Compound  Symmetry  Case  Method  Result
PuFrSbO6  Imma  -  r²SCAN+U  highest spin moment in any atom-centred sphere 2.13 μ_B; average spin splitting within 1 eV below the valence band maximum 0.032 eV; mean spin splitting ⟨ΔEs⟩ of the empty bands (lowest 1 eV) 0.021 eV; E(best non-AM order) − E(best AM order) 1.8 meV per magnetic atom
intermetallic Au5Ag  P-62m  +2.25% shear strain between [0001] and [11-20]  WC  electronic density of states near the Fermi level (within about 0.2 eV) 0.295 states/eV per atom
Cu2Nb8O21  C2/m  (110) surface, ending in O over O and CuNb, from the bulk band edges  hybrid DFT (HSE06)  surface IP 6.5 eV
intermetallic Y3MgPt8  R3m  -  DFT (r2SCAN)  mean atomic volume 18 Å^3/atom
intermetallic ZnInSn  P-1  -  DFT (r2SCAN)  width of the hyperbolic frequency range 0.00 eV; average imaginary part of the interband relative permittivity (800–2500 nm) 78
KO(110)/Ca3SiO(001)  -  -  r²SCAN+rVV10  work of separation (WoS) 1.82 J/m^2; smallest cross-interface atomic separation 2.12 Å
In0.65Sc0.35TaO4  P2/c  configurationally random alloy  DFT (r2SCAN)  ΔH_mix 2.2 meV atom⁻¹; solid-solution interaction parameter W 0.058 eV per shared site; theoretical density 7.77 g/cm^3; volume expansion relative to Vegard's rule 0.0 %
La8Bi3SbTe4  R-3m  -  r²SCAN+rVV10  elastic shear modulus 30.6 GPa; E-modulus 77.9 GPa; negative ratio of transverse to axial strain 0.27; theoretical density 7.05 g/cm^3; K 57.0 GPa; AU 2.4